r2SCAN gives AlGd3S7Zn in #173 a rms displacement along one axis at 0 K (Gd) of 0.037 Å, a rms displacement along one axis at 0 K (Zn) of 0.051 Å, a rms displacement along one axis at 0 K (Al) of 0.051 Å and a rms displacement along one axis at 0 K (S) of 0.052 Å.
r2SCAN predicts that FHoO in #166 has a rms displacement along one axis at 0 K (Ho) of 0.029 Å, a rms displacement along one axis at 0 K (O) of 0.052 Å and a rms displacement along one axis at 0 K (F) of 0.058 Å.
r2SCAN gives KCuZrS3 in Cmcm a rms displacement along one axis at 0 K (K) of 0.066 Å, a rms displacement along one axis at 0 K (Cu) of 0.050 Å, a rms displacement along one axis at 0 K (Zr) of 0.041 Å and a rms displacement along one axis at 0 K (S) of 0.050 Å.
r2SCAN predicts that KLiTmF5 in P21/c has a rms displacement along one axis at 0 K (K) of 0.057 Å, a rms displacement along one axis at 0 K (Li) of 0.083 Å, a rms displacement along one axis at 0 K (Tm) of 0.031 Å and a rms displacement along one axis at 0 K (F) of 0.063 Å.
r2SCAN gives CuPt-ordered Ga2AsP in R3m a rms displacement along one axis at 0 K (Ga) of 0.042 Å, a rms displacement along one axis at 0 K (As) of 0.039 Å and a rms displacement along one axis at 0 K (P) of 0.047 Å.
r2SCAN gives hexagonal Mn3Ge in P63/mmc a rms displacement along one axis at 0 K (Mn) of 0.044 Å and a rms displacement along one axis at 0 K (Ge) of 0.040 Å.
r2SCAN gives Bi3CuZr5 in #193 a rms displacement along one axis at 0 K (Zr) of 0.037 Å, a rms displacement along one axis at 0 K (Cu) of 0.046 Å and a rms displacement along one axis at 0 K (Bi) of 0.030 Å.
r2SCAN+rVV10 gives K3P2Sc in #72 a rms displacement along one axis at 0 K (K) of 0.071 Å, a rms displacement along one axis at 0 K (Sc) of 0.049 Å and a rms displacement along one axis at 0 K (P) of 0.058 Å.
r2SCAN+rVV10 predicts that ordered W0.5Mo0.5Te2 in #187 has a rms displacement along one axis at 0 K (W) of 0.030 Å, a rms displacement along one axis at 0 K (Mo) of 0.034 Å and a rms displacement along one axis at 0 K (Te) of 0.034 Å.
r2SCAN predicts that Cu2O(SeO3) in P21/c has a rms displacement along one axis at 0 K (Cu) of 0.042 Å, a rms displacement along one axis at 0 K (Se) of 0.039 Å and a rms displacement along one axis at 0 K (O) of 0.059 Å.